Simulation summary

compound & symmetry & method & result \\
\hline
Ag2CdSiTe3Se & Cm & r²SCAN+rVV10 & cell volume 470.7 Å³; number of atoms in the cell 16 \\
Ba₂Cu₃P₄ & No. 72 & r2SCAN & cell volume (36 atoms) 715.0 Å³; volume per atom 19.86 Å³ \\
In₄AlN₂As₃ & No. 5 & PBEsol & cell volume (20 atoms) 416.1 Å³ \\
Ta2W5 & R-3m & r2SCAN & cell volume (hexagonal axes, Z = 3) 343.8 Å³ \\